Computed values

tetragonal CoNi2Ga3 (P4/mmm), P = 4 GPa / SevenNet-0 (machine-learned potential) / frequency of the lowest Γ-point optical mode (negative values denote imaginary frequencies) 102.8 cm⁻¹
hexagonal MnCuGa (P6_3/mmc), +2.4% (11-20) biaxial strain, out-of-plane dimension fixed / DFT-PBEsol / frequency of the lowest Γ-point optical mode (negative values denote imaginary frequencies) 67.58 cm⁻¹
triclinic AlInGa2S4Se2 (P1), uniaxial [010] strain of +0.8% / MACE-MPA-0 (machine-learned potential) / frequency of the lowest Γ-point optical mode (negative values denote imaginary frequencies) 31.75 cm⁻¹
tetragonal Ru2Pt3Ag (P4/mmm), fixed Ru2Ni3Ag cell / DFT-PBEsol / frequency of the lowest Γ-point optical mode (negative values denote imaginary frequencies) 100.0 cm⁻¹
rhombohedral Cd4SnSe2Te3 (R3m) / PET-OMAD-S (machine-learned potential) / frequency of the lowest Γ-point optical mode (negative values denote imaginary frequencies) 31.57 cm⁻¹
triclinic H2AlCl5 (P1) / r2SCAN+D3(BJ) / frequency of the lowest Γ-point optical mode (negative values denote imaginary frequencies) 46.14 cm⁻¹
rock-salt zirconium nitride, +6.75% [001]/[110] shear strain / DFT-PBEsol / frequency of the lowest Γ-point optical mode (negative values denote imaginary frequencies) 493.4 cm⁻¹
tetragonal Cd2GeSiAs4 (I-4), P = 1.5 GPa / DFT-PBEsol / frequency of the lowest Γ-point optical mode (negative values denote imaginary frequencies) 39.50 cm⁻¹
K2TeBr4I2 (C2/m) / MACE-MPA-0 (machine-learned potential) / frequency of the lowest Γ-point optical mode (negative values denote imaginary frequencies) 20.60 cm⁻¹
SrPdAl3 (I4mm), +1.12% shear strain between [001] and [110] / PET-OMat-S (machine-learned potential) / frequency of the lowest Γ-point optical mode (negative values denote imaginary frequencies) 101.7 cm⁻¹
tetragonal LiLa2AuO2Te2 (P-4m2), under biaxial strain of -0.75% in the (001) plane / DFT-PBEsol / frequency of the lowest Γ-point optical mode (negative values denote imaginary frequencies) 40.50 cm⁻¹
tetragonal Ni5GeSi (P4/mmm) / PET-OMat-S (machine-learned potential) / frequency of the lowest Γ-point optical mode (negative values denote imaginary frequencies) 134.7 cm⁻¹